crystal, symmetry, system, theory, remark, result, experiment
Sr₄SiAs₄, P4̄3n, -, r2SCAN+rVV10, -, energy of formation -1.24 eV per atom, -
Hf₆NiGa₂, P6̄2m, -, r²SCAN, -, permittivity at 633 nm (ε1) 5.6; permittivity at 633 nm (ε2) 21, -
NiVO₃, P1̄, "(101̄) slab, O termination above 2 O, from the bulk band edges", r2SCAN+U, -, surface ionization energy 5.70 eV, -
NaZn₃(CO₃)₄, R32, -, HSE06, -, computed gap of one spin 6.53 eV, -
MgSnSi₂O₆, C2/c, -, r²SCAN, -, mean Bader charge (Mg) 1.77 e; mean Bader charge (Sn) 1.46 e; mean Bader charge (Si) 3.34 e; mean Bader charge (O) -1.65 e, -
KAu(SO₄)₂, C2/c, -, r²SCAN, -, hole mass (at 3° from c) 2.2 m_e; hole mass (at 3° from the normal to the bc plane) 10 m_e; hole mass (along b) 35 m_e, -
LaNiCuAs2, I-4m2, -, HSE06, -, computed band gap 0.00 eV, -
Sr₂HoMoO₆, P2₁/c, -, r2SCAN+U, -, elastic constant (C44) 74.0 GPa; elastic constant (C55) 67.0 GPa; elastic constant (C66) 92.0 GPa; elastic constant (C15) -6.9 GPa; elastic constant (C25) 4.0 GPa; elastic constant (C35) -2.7 GPa, -
RbNi₂F₆, Fd3̄m, -, r2SCAN+U, -, mean Bader basin volume (Rb) 29.1 Å³; mean Bader basin volume (Ni) 7.7 Å³; mean Bader basin volume (F) 13.8 Å³, -
CdSiAsP, I2₁2₁2₁, 1:1 superlattice, HSE06, -, density 4.542 g/cm³; mean distance to the nearest neighbour 2.367 Å; lattice constant a 5.761 Å; lattice constant b 5.840 Å; lattice constant c 10.71 Å; mean distance from P to its 4 nearest neighbours 2.427 Å, -
SrNi₂Ge, R3̄m, -, r²SCAN, -, nearest neighbours (Ni–Ge) 2.39 Å; nearest neighbours (Sr–Ni) 2.95 Å, -
GeIr₂Se₅, P2/m, -, HSE06 + SOC, -, undoped conductivity over relaxation time (900 K) 0.0030 ×10¹⁸ per Ω m s, -
In₂GeS, I4̄2d, "(110) slab, 6.3 Å thick", TASK, -, surface ionization energy 4.82 eV, -
wurtzite ZnS, P6₃mc, native zinc interstitial, DD-RSH-CAM, further charges may be stable, transition level above valence band (+2/+1) 2.54 eV; transition level below conduction band (+2/+1) 1.61 eV; transition level above valence band (+1/0) 3.03 eV; transition level below conduction band (+1/0) 1.12 eV, -
Zn2SnSe4, I-4, Sn vacancy, r2SCAN+rVV10 with HSE06 band edges, further charges may be stable, transition level above valence band (+2/+1) 0.59 eV; transition level below conduction band (+2/+1) 1.18 eV; transition level above valence band (+1/0) 1.03 eV; transition level below conduction band (+1/0) 0.74 eV; transition level above valence band (0/-1) 1.23 eV; transition level below conduction band (0/-1) 0.54 eV, -
Ag₂CoTi₂S₆, C2/m, -, r²SCAN, -, volume 20.0 Å³ per atom, -
LiRuF₆, P312, +1% isotropic strain within the (112̄0) plane, HSE06, without LO-TO splitting, top optical phonon 673 cm⁻¹, -
ScRuZn, I4mm, -, r²SCAN, -, unscreened plasma energy of free electrons 3.70 eV; least unscreened plasma energy over polarisations 2.67 eV; lowest plasmon 14.50 eV; interband onset 0.47 eV; sunlight absorbed by an opaque piece 51 %; daylight through a 10 nm film 27 %, -
RbTaMoO₆, Imma, -, r²SCAN, -, "electrons per atom (filled shells, Rb 4p) 6.0; band centre from the valence band top (filled shells, Rb 4p) -9.05 eV; electrons per atom (filled shells, Ta 5d) 2.3; band centre from the valence band top (filled shells, Ta 5d) -3.34 eV; electrons per atom (filled shells, Mo 4d) 3.3; band centre from the valence band top (filled shells, Mo 4d) -4.14 eV", -
C₁₀H₂F₄, P2₁/c, -, r2SCAN+rVV10, -, gap slope with pressure -51.7 meV/GPa; computed gap slope with log volume 0.64 eV; computed least direct gap slope with log volume 0.78 eV; hydrostatic bulk modulus 12.3 GPa, -
U2PN2, P-3m1, -, HSE06, -, density of states within about 0.2 eV of the Fermi level 0.319 states/eV per atom; spin polarisation near the Fermi level 100 %; largest spin moment on one atom 1.293 μB, "ordered moment = 1.7 μB (for U, 4.2 K)"
AgCuGa₂Te₂Se₂, C2, -, r2SCAN+rVV10 and r2SCAN, -, mean electronic permittivity 10.01, -
AgSc₂AsSe₂, I4̄m2, -, PBE0, -, computed band gap 2.61 eV, -
PrRu₃B₂, P6/mmm, -, r²SCAN, -, plasma energy (a) 4.1 eV; plasma energy (c) 5.3 eV, -